Computed values

With r2SCAN, we obtain for Th2NiIr in P21/m, monoclinic a plasma energy in r2SCAN of 5.08 eV, a resistivity at 300 K of a square wire 8 nm wide in r2SCAN of 24.4 μΩ cm, a phonon-limited resistivity at 77 K by Ziman's formula in r2SCAN of 3.43 μΩ cm, a Drude lifetime of the electrons at 300 K in r2SCAN of 11.8 fs, a rise of the phonon-limited resistivity with temperature at 300 K in r2SCAN of 0.343 % per K and a ratio of the highest to the lowest resistivity by direction of 1.60.
With SevenNet-l3i5+D3(BJ) (machine-learned potential), we obtain for In4GaAs5 in I-4, tetragonal an energy of formation of -0.2 eV/atom.
With r²SCAN+rVV10, we obtain for Ga3HfCl7 in Cm, monoclinic an electron density of states mass of 5.9 m_e, an effective density of conduction states at 300 K of 3.6e+20 per cm³, a distance to the next conduction band of 0.13 eV, a hole mass of 1.2 m_e, a hole density of states mass of 2.5 m_e and an effective density of valence states at 300 K of 1e+20 per cm³.
With HSE06 + spin-orbit coupling, we obtain for electrons in CuAl3P2Se2 in P-4m2 a Seebeck coefficient at 300 K (doping 1e+18 per cm³) of -465 μV/K, a Seebeck coefficient at 300 K (doping 1e+19 per cm³) of -269 μV/K, a Seebeck coefficient at 300 K (doping 1e+20 per cm³) of -103 μV/K and a Seebeck coefficient at 300 K (doping 1e+21 per cm³) of -28 μV/K.
Calculations on BaAg2GeS3Se in P21, monoclinic ((100) biaxial strain, ε = -3%) with r2SCAN yield a volume of 24 Å³/atom.
With HSE06, we obtain for NbMoSi4 in C2/m, monoclinic (pressurized to 1.5 GPa) a volume of 14 Å³/atom.
Calculations on the C_As–Cu_Ga complex in GaAs with HSE06 yield a transition level above valence band (-1/-2) of 0.35 eV, a transition level below conduction band (-1/-2) of 1.00 eV, a transition level above valence band (-2/-3) of 0.81 eV and a transition level below conduction band (-2/-3) of 0.54 eV.
With r²SCAN+rVV10, we obtain for SnS2(0001) on top of LiC(101) a work of separation of 0.270 J/m², a shortest distance across of 2.66 Å and an interface dipole of -0.0340 eV.
Calculations on a configurationally random alloy of MoxZr1−xSe2 (x = 0.75) in R3m, rhombohedral with r²SCAN+rVV10 yield a mean nearest neighbour distances (Mo–Se) of 2.54 Å and a mean nearest neighbour distances (Zr–Se) of 2.66 Å.
With r²SCAN+rVV10, we obtain for the 2D heterostructure PtSeS/HfSe2 a binding energy of 14.4 meV/Å², a spacing of 3.36 Å and an interface dipole of 0.0514 eV.
Calculations on Ca2Pt2Au in Immm, orthorhombic with r2SCAN yield an absorption of a small sphere in water (400 to 700 nm) of 18 μm²/μm³ and an absorption of a small sphere in water (700 to 1350 nm) of 8.5 μm²/μm³.
With r²SCAN with HSE06 band edges, we obtain for a Ce_Lu center in Lu2Sn2O7 in Fd-3m, cubic (remark: further charges may be stable) a zero phonon line (hole capture at charge 0) of 2.79 eV, a relaxation energy (hole capture at charge 0) of 0.85 eV, a mean phonon energy (hole capture at charge 0) of 67 meV, a lower bound on the Huang Rhys factor (hole capture at charge 0) of 12.8, a classical barrier to nonradiative capture (hole capture at charge 0) of 1.10 eV and an emission peak if radiative (hole capture at charge 0) of 1.94 eV.